| compound | symmetry | functional | result |
|---|---|---|---|
| NbRu3Si4 | R3 | MACE-MPA-0 (machine-learned potential) | shear modulus (VRH average) 99.74 GPa; VRH-averaged elastic modulus E 258.6 GPa; C11 344.5 GPa; C12 142.8 GPa; C13 123.8 GPa; C33 444.0 GPa |
| Mn4GeS8 | F-43m | SevenNet-0 (machine-learned potential) | shear modulus (VRH average) 23.56 GPa; VRH-averaged elastic modulus E 61.14 GPa; C11 75.54 GPa; C12 37.73 GPa; C44 27.29 GPa; Poisson's ratio from the Hill-averaged bulk and shear moduli 0.298 |
| Ag2CoSiTe4 | I-42m | MACE-MPA-0 (machine-learned potential) | shear modulus (VRH average) 13.46 GPa; VRH-averaged elastic modulus E 36.35 GPa; C11 50.63 GPa; C12 33.14 GPa; C13 35.46 GPa; C33 56.54 GPa |
| Fe2Ni12GaSn | I4/mmm | PET-OMat-S (machine-learned potential) | shear modulus (VRH average) 81.41 GPa; VRH-averaged elastic modulus E 212.0 GPa; C11 302.6 GPa; C12 87.62 GPa; C13 146.0 GPa; C33 239.9 GPa |